compound & symmetry & functional & result \\
\hline
CoAl$_2$ & P$\bar{3}$m1, no. 164 & PBEsol & unit cell volume 39.88 Å³; number of atoms in the cell 3; volume per atom 13.29 Å³ \\
cubic TiS$_2$ & - & HSE06 & unit cell volume 938.9 Å³; number of formula units Z 16 \\
CuSn$_2$ZnO$_4$ & P4mm, no. 99 & PBE+D3(BJ) & unit cell volume 115.7 Å³; number of formula units Z 1 \\
Au$_2$InAl & P2$_1$/m, no. 11 & r2SCAN & unit cell volume 152.0 Å³; number of formula units Z 2 \\
Li$_2$SnSiS$_4$ & I$\bar{4}$2m, no. 121 & r²SCAN+rVV10 & unit cell volume 313.6 Å³; number of formula units Z 2 \\
AuLi & I4$_1$/amd, no. 141 & r²SCAN+D3(BJ)-ATM & unit cell volume 121.3 Å³; number of formula units Z 4 \\
BeSiO$_3$ & Aem2, no. 39 & r2SCAN & unit cell volume (Z = 4) 209.6 Å³ \\
ErSeF & P4/nmm, no. 129 & r2SCAN & unit cell volume (Z = 2) 105.6 Å³; volume per atom 17.60 Å³ \\
La$_4$SbAs$_2$Te & P2/m, no. 10 & HSE12 & unit cell volume 254.0 Å³; number of atoms in the cell 8; volume per atom 31.75 Å³ \\
PdGeSi & I4mm & optB88-vdW & unit cell volume 102.9 Å³; number of atoms in the cell 6 \\
alpha-NiS & P63/mmc & PBE & unit cell volume (4 atoms) 53.50 Å³; volume per atom 13.37 Å³ \\
La3PdPt2Sn3 & P-62m & r2SCAN & unit cell volume 215.8 Å³; number of atoms in the cell 9; volume per atom 23.98 Å³ \\
NpP2S6 & P42/m & r²SCAN+rVV10 & unit cell volume (18 atoms) 453.8 Å³ \\
alpha-GaAgO$_2$ & R$\bar{3}$m, no. 166 & r2SCAN & unit cell volume (hexagonal axes) 144.4 Å³; number of atoms in the cell 12; volume per atom 12.03 Å³ \\
ZrPd$_5$ & Cmmm, no. 65 & r2SCAN & unit cell volume 188.3 Å³; number of atoms in the cell 12 \\
La$_3$BiO$_6$ & C2/m, no. 12 & r2SCAN & unit cell volume 654.8 Å³; number of formula units Z 4; volume per atom 16.37 Å³ \\